Computed values

formula; space group; theory; position of the strongest Raman peak [1/cm]; area % of the strongest Raman peak; scattering efficiency per unit path length and solid angle of the strongest Raman peak [×10⁻⁹ per cm per sr]; spectrally integrated Raman efficiency (all bands) [×10⁻⁹ per cm per sr]; ⟨ε∞⟩
CdZnS2; Pmn21, no. 31; r²SCAN; 317; 28; 66; 240; 5.44
Al8SbAs7; F-43m, no. 216; r²SCAN; 352; 51; 470; 920; 8.53